Calculated properties

## MoTeS/molybdenum disulfide heterobilayer
r2SCAN+rVV10 with HSE06 band edges results
remark: this method failed a lab check: barrier for holes
valence-band edge of the bottom layer above that of the top layer: -0.014 eV

## tin diselenide/hafnium nitride chloride heterobilayer
r2SCAN+rVV10 with HSE06 band edges results
remark: this method failed a lab check: barrier for holes
valence-band edge of the bottom layer above that of the top layer: -0.957 eV

## In2Se3-tet on Mo0.5W0.5Te2
r2SCAN+rVV10 with HSE06 band edges results
remark: this method failed a lab check: barrier for holes
valence-band edge of the bottom layer above that of the top layer: 0.549 eV

## palladium diselenide/platinum diselenide heterobilayer
r2SCAN+rVV10 with HSE06 band edges results
remark: this method failed a lab check: barrier for holes
valence-band edge of the bottom layer above that of the top layer: 0.140 eV

## WSSe/PtSTe heterobilayer
r2SCAN+rVV10 with HSE06 band edges results
remark: this method failed a lab check: barrier for holes
valence-band edge of the bottom layer above that of the top layer: 0.256 eV

## HfSeS on PdSe2
r2SCAN+rVV10 with HSE06 band edges results
remark: this method failed a lab check: barrier for holes
valence-band edge of the bottom layer above that of the top layer: 0.133 eV